First-principles data

Ru3Ga in I4/mmm
functional: DFT-LDA
cell volume V (8 atoms): 105.4 Å³

sodium indium hydride (NaInH<sub>4</sub>) in Cmcm
functional: DFT (PBEsol)
cell volume V: 348.5 Å³
number of atoms in the cell: 24

Cs<sub>3</sub>CuSi<sub>2</sub>Te<sub>2</sub>S<sub>4</sub> in C2/c
functional: r2SCAN+rVV10
cell volume V: 1541 Å³
number of formula units Z: 4

titanium sulfide (TiS<sub>2</sub>) in P6<sub>3</sub>mc
functional: r2SCAN+D3(BJ)-ATM
cell volume V: 117.8 Å³
number of atoms in the cell: 6

intermetallic Ti<sub>5</sub>Ru<sub>6</sub>Al in Immm
functional: DFT (PBEsol)
cell volume V (Z = 2): 335.3 Å³

intermetallic Ca<sub>4</sub>Ni<sub>4</sub>AlCd in Pmmm
functional: DFT (PBEsol)
cell volume V: 195.8 Å³
number of atoms in the cell: 10

vanadium oxide (V<sub>3</sub>O<sub>7</sub>) in C2
functional: DFT (r2SCAN)
cell volume V: 220.8 Å³
number of atoms in the cell: 20

intermetallic Y<sub>5</sub>Ir<sub>4</sub>Ni in P4/mmm
functional: DFT (PBEsol)
cell volume V (10 atoms): 192.5 Å³
volume per atom: 19.25 Å³